Computed values

compound; functional; cell volume V [Å³]; number of formula units Z
InOF-1 (C16H8In2O10); r2SCAN+rVV10; 2985; 4